First-principles data

hcp Mg, pressure: 2 GPa; GGA-PBE; lowest q = 0 optical phonon frequency ν_opt (minus sign if imaginary): 131.8 cm-1; mean coefficient of linear thermal expansion at T = 300 K: 19.53 ×10⁻⁶ K⁻¹; linear thermal expansivity normal to the c-axis at 300 K: 17.92 ×10⁻⁶ K⁻¹; Gruneisen gamma at 300 K: 1.435; isobaric heat capacity at 300 K: 24.19 J/(mol K); S at 298.15 K: 30.38 J/(mol K); vs expt.: Mg (P63/mmc) at ambient pressure: linear thermal expansion coefficient 25 10⁻⁶/K (single crystal, in the basal plane), Grüneisen parameter 1.46 (at normal volume (V/V0 = 1)), heat capacity 24.72 J/(mol K) (298 K); Mg (hcp, P63/mmc) at ambient pressure: linear thermal expansion coefficient 26 10⁻⁶/K (273 to 373 K), standard entropy 32.7 J/(mol K) (298 K)
ZnO (F-43m), at 1.5 GPa; GGA-PBEsol; mean coefficient of linear thermal expansion at T = 300 K: 2.547 ×10⁻⁶ K⁻¹; Gruneisen gamma at 300 K: 0.414; isobaric heat capacity at 300 K: 39.94 J/(mol K); S at 298.15 K: 45.12 J/(mol K); vs expt.: ZnO (P63mc) at ambient pressure: linear thermal expansion coefficient 4 10⁻⁶/K (average coefficient), Grüneisen parameter 0.66 (298 K); ZnO (zincite, P63mc) at ambient pressure: heat capacity 40.25 J/(mol K) (298 K), standard entropy 43.64 J/(mol K) (298 K)
WC-type TaN; GGA-PBEsol; S at 298.15 K: 33.84 J/(mol K); vs expt.: TaN (phase not stated): standard entropy 41.8 J/(mol K) (single crystal, 298 K)
CsK3Br4 (Pm-3m); PET-OMAD-S (machine-learned potential); mean coefficient of linear thermal expansion at T = 300 K: 42.69 ×10⁻⁶ K⁻¹; Gruneisen gamma at 300 K: 1.659; isobaric heat capacity at 300 K: 209.84 J/(mol K); S at 298.15 K: 426.16 J/(mol K)
Re2PrB2 (Fddd, No. 70); PBEsol, quasi-harmonic to first order, at constant pressure; heat capacity at constant pressure at 300 K by PBEsol: 104.5 J/(mol K)
GaSb-I; PET-OMAD-S (machine-learned potential); mean coefficient of linear thermal expansion at T = 300 K: 6.708 ×10⁻⁶ K⁻¹; Gruneisen gamma at 300 K: 0.694; isobaric heat capacity at 300 K: 47.88 J/(mol K); S at 298.15 K: 78.60 J/(mol K); vs expt.: linear thermal expansion coefficient 6.02 10⁻⁶/K (zincblende, 300 K), Grüneisen parameter 0.75 (high-temperature value, thermal expansion), heat capacity 48.6 J/(mol K) (zincblende, single crystal, 298 K), standard entropy 18.48 cal/(mol K) (298 K)
α-LiAlO2 (R-3m), element: Li; r²SCAN, harmonic, at constant volume; Cv (r2SCAN, harmonic, T = 298 K): 67.2 J/(mol K); vs expt.: heat capacity 67.83 J/(mol K) (α, 298.15 K)
PbSn2La (P4/mmm, No. 123); GGA-PBEsol; mean coefficient of linear thermal expansion at T = 300 K: 17.34 ×10⁻⁶ K⁻¹; Gruneisen gamma at 300 K: 2.052; isobaric heat capacity at 300 K: 103.16 J/(mol K); S at 298.15 K: 200.12 J/(mol K)
ordered Ga0.75Al0.25P (R3m, No. 160); GGA-PBEsol; lowest q = 0 optical phonon frequency ν_opt (minus sign if imaginary): 65.84 cm-1; mean coefficient of linear thermal expansion at T = 300 K: 4.606 ×10⁻⁶ K⁻¹; linear thermal expansivity normal to the c-axis at 300 K: 4.623 ×10⁻⁶ K⁻¹; αc at 300 K: 4.572 ×10⁻⁶ K⁻¹; Gruneisen gamma at 300 K: 0.666; isobaric heat capacity at 300 K: 43.16 J/(mol K)
hexagonal CdSe; GGA-PBEsol; lowest q = 0 optical phonon frequency ν_opt (minus sign if imaginary): 29.81 cm-1; mean coefficient of linear thermal expansion at T = 300 K: 3.406 ×10⁻⁶ K⁻¹; linear thermal expansivity normal to the c-axis at 300 K: 3.854 ×10⁻⁶ K⁻¹; Gruneisen gamma at 300 K: 0.377; isobaric heat capacity at 300 K: 48.18 J/(mol K); S at 298.15 K: 86.56 J/(mol K); vs expt.: linear thermal expansion coefficient 3.8 10⁻⁶/K (300 K), linear thermal expansion coefficient 4.4 10⁻⁶/K (wurtzite, in the basal plane, 300 K), heat capacity 49.8 J/(mol K) (300 K), standard entropy 83.3 J/(mol K) (hexagonal, 298 K)
wurtzite BAs; PET-OMAD-S (machine-learned potential); S at 298.15 K: 33.52 J/(mol K); vs expt.: BAs (F-43m): standard entropy 31.5 J/(mol K) (298 K)
Te2Cl (Pnma, No. 62); r²SCAN+rVV10, quasi-harmonic to first order, at constant pressure, with the electrons' part, if any; r2SCAN-calculated heat capacity Cp at 300 K: 74.4 J/(mol K)